Computed values

We ran r2SCAN+rVV10 on InRu₂Sb₅ (space group P2₁, No. 4) and found that its conventional cell volume (80 atoms) is 1950 Å³ and its volume per atom is 24.37 Å³.
We ran SevenNet-l3i5 (machine-learned potential) on As₃BiIn₃P (space group Amm2, No. 38) and found that its cell volume is 485.3 Å³ and its number of atoms in the cell is 16.
We ran HSE on GeLi₈O₆ (space group R-3, No. 148) and found that its volume of the unit cell (hexagonal axes) is 356.4 Å³ and its number of formula units Z is 3.
We ran r²SCAN on CdMn3FeTaO8 (space group R3m) and found that its cell volume V (hexagonal axes, 42 atoms) is 510.7 Å³ and its volume per atom is 12.16 Å³.
When HgPbSe₃Sn (space group P2₁/m, No. 11) is calculated with HSE, the volume of the unit cell is 366.4 Å³ and the number of atoms in the cell is 12.
We ran N12 on MgAc2O4 (space group I4/mmm) and found that its unit-cell volume (14 atoms) is 199.9 Å³.
We ran OFR2 on Ga₃NP₂ (space group P3m1, No. 156) and found that its unit-cell volume (12 atoms) is 204.3 Å³.
We ran MS-PBEl on gallium phosphide (GaP) and found that its unit cell volume is 165.3 Å³ and its number of atoms in the cell is 8.
When GeHgNd₂O₆ (space group P4/mmm, No. 123) is calculated with MACE-MPA-0 (machine-learned potential), the conventional cell volume is 136.9 Å³ and the number of atoms in the cell is 10.
We ran GGA-PBEsol on Br₄HgPb₂ (space group C2/m, No. 12) and found that its unit cell volume is 513.2 Å³, its number of formula units Z is 2 and its volume per atom is 36.66 Å³.
We ran r2SCAN+rVV10 on tricalcium aluminate (Ca₃Al₂O₆) (space group R-3, No. 148) and found that its unit-cell volume (hexagonal axes) is 1346 Å³, its number of formula units Z is 9 and its volume per atom is 13.60 Å³.
When GaIn₂P₃ (space group Cm, No. 8) is calculated with MACE-MPA-0 (machine-learned potential), the unit-cell volume is 593.7 Å³, the number of formula units Z is 4 and the volume per atom is 24.74 Å³.
When sodium zinc orthosilicate (Na₂ZnSiO₄) (space group Pc, No. 7) is calculated with r2SCAN+rVV10, the conventional cell volume is 197.1 Å³ and the number of formula units Z is 2.
We ran GGA-PBEsol on half-Heusler RhScTe and found that its unit cell volume (12 atoms) is 241.5 Å³ and its volume per atom is 20.13 Å³.
When YNiGe3 (space group I4mm) is calculated with r²SCAN, the unit-cell volume is 177.8 Å³, the number of atoms in the cell is 10 and the volume per atom is 17.78 Å³.
We ran r²SCAN on CoAl2Si (space group P212121) and found that its volume of the unit cell (Z = 4) is 214.6 Å³.
We ran HSEsol on cubic mercury telluride (space group F-43m, No. 216) and found that its volume of the unit cell (8 atoms) is 272.4 Å³.
We ran SevenNet-l3i5 (machine-learned potential) on Ir₂RuW₃ (space group P4/mmm, No. 123) and found that its volume of the unit cell (Z = 1) is 90.84 Å³.
We ran HSE on AlGa₄N₈ScY₂ (space group Amm2, No. 38) and found that its cell volume V is 418.6 Å³, its number of atoms in the cell is 32 and its volume per atom is 13.08 Å³.
When KNaBeGeCl6 (space group R3) is calculated with r²SCAN, the unit cell volume (hexagonal axes, Z = 3) is 840.4 Å³ and the volume per atom is 28.01 Å³.
When B₁₅NO₄₈Rh₁₆ (space group R3, No. 146) is calculated with B3LYP, the unit cell volume (hexagonal axes, Z = 3) is 2210 Å³.
When BaMgO₈Si₂Zn₂ (space group P-3, No. 147) is calculated with rigid-ion Morse (force field), the cell volume V is 165.6 Å³ and the number of atoms in the cell is 14.
When zirconium tetraiodide (ZrI₄) (space group P2/c, No. 13) is calculated with r2SCAN+rVV10, the conventional cell volume is 1231 Å³, the number of formula units Z is 6 and the volume per atom is 41.04 Å³.
When Ba₂In₂P₄Sr (space group C2/m, No. 12) is calculated with HSE, the unit-cell volume is 507.1 Å³ and the number of formula units Z is 2.
When BaLa₂O₄ (space group Cmcm, No. 63) is calculated with PET-MAD-S 1.6 (machine-learned potential), the unit cell volume (Z = 4) is 512.5 Å³.
When L10 iron palladium (space group P4/mmm, No. 123) is calculated with r²SCAN, the unit cell volume (Z = 1) is 27.40 Å³.
We ran B3LYP on δ-niobium nitride and found that its unit cell volume is 87.12 Å³ and its number of formula units Z is 4.
When Hf₂Sc₂Si₃Zr (space group Cmcm, No. 63) is calculated with r²SCAN, the cell volume V (32 atoms) is 596.5 Å³.
When CuNiRu (space group P4mm, No. 99) is calculated with HSE (remark: doubtful: it relaxed to a cell whose proportions differ from the given one's by over 8%), the cell volume V is 75.63 Å³, the number of formula units Z is 2 and the volume per atom is 12.60 Å³.
When Cs2RuO2Cl4 (space group I4/mmm) is calculated with r2SCAN+rVV10, the cell volume V (Z = 2) is 495.4 Å³.
When CuO₁₆W₄Zn₃ (space group P2, No. 3) is calculated with r²SCAN, the cell volume is 262.8 Å³ and the number of formula units Z is 1.
We ran PET-OMat-S (machine-learned potential) on rutile TiO2 (space group P42/mnm) and found that its cell volume (Z = 2) is 64.21 Å³ and its volume per atom is 10.70 Å³.